DFT results

We ran DFT-PBEsol on Ta6TiZr3Si8 [P1, triclinic] and found that its unit cell volume is 288.7 Å³ and its number of formula units Z is 1.
When RbYS2 [R-3m] is calculated with PET-OMAD-S (machine-learned potential), the volume of the unit cell (hexagonal axes, 12 atoms) is 316.6 Å³ and the volume per atom is 26.38 Å³.
We ran DFT (LDA) on TaMoAs4 [P1] and found that its unit-cell volume (6 atoms) is 102.2 Å³.
When Pd2InGa [P63/mmc] is calculated with DFT-r2SCAN, the cell volume (8 atoms) is 137.2 Å³ and the volume per atom is 17.15 Å³.
We ran DFT-r2SCAN on ZnTiN2 (zinc titanium nitride) [I41/amd, tetragonal] and found that its volume of the unit cell (Z = 4) is 158.1 Å³.
We ran DFT-HSE06 on CuV5 [Cmmm, orthorhombic] and found that its unit-cell volume (12 atoms) is 154.9 Å³ and its volume per atom is 12.91 Å³.
When RbInTe [Pnma] is calculated with DFT-r2SCAN, the volume of the conventional unit cell is 491.4 Å³, the number of formula units Z is 4 and the volume per atom is 40.95 Å³.
We ran DFT-HSE06 on La5Al3Ti3O18 [P-1] and found that its unit-cell volume is 671.6 Å³, its number of atoms in the cell is 58 and its volume per atom is 11.58 Å³.